Q: What does DFT (r2SCAN) give for LaNiPd$_2$Ga$_4$ (R-3m, rhombohedral)?
A: The E$_f$ is -0.62 eV per atom.

Task: estimate the DFT (r2SCAN) result for the Co$_3$Ga$_2$(110) surface (P4/mmm, tetragonal).
Answer: surface energy per unit area 1.63 J/m^2

Task: estimate the r2SCAN+rVV10 result for ordered InSb$_{0.75}$As$_{0.25}$ (P-43m, cubic).
Answer: R at λ = 450 nm 39 %, R at λ = 550 nm 39 %, R at λ = 633 nm 40 % and R at λ = 650 nm 41 %

Task: estimate the r2SCAN+D3(BJ) result for a 2D sheet of MgPb$_2$I$_6$ (C2/m, monoclinic) (1 layer thick).
Answer: cleavage energy 0.17 J/m^2

Q: What does DFT (r2SCAN) give for Nb$_{12}$IrPt$_3$ (Pmmm, orthorhombic)?
A: The Fermi-level density of states is 1.07 per eV per atom.

Q: What does r2SCAN+rVV10 give for R-3c LaAlO3(01-12) on Pca21 Bi2MoO6(100)?
A: The minimum interfacial distance is 1.92 Å.

Task: estimate the r2SCAN+rVV10 result for hexagonal Ti$_2$AlN(0001) on top of cubic Si(111).
Answer: minimum interfacial distance 2.47 Å

Task: estimate the DFT (r2SCAN) result for Ba$_4$CdRu$_3$O$_{12}$ (C2/m, monoclinic).
Answer: minimum ruthenium–oxygen bond distance d$_{min}$ 1.89 Å, minimum cadmium–oxygen bond distance d$_{min}$ 2.22 Å and minimum barium–oxygen bond distance d$_{min}$ 2.76 Å